r2SCAN gives SrSO3 (P21/m) a static dielectric constant of 9.

r2SCAN+U, with HSE06's ε∞ gives rhombohedral Mo1 O6 V3 (R3) a static dielectric constant of 16.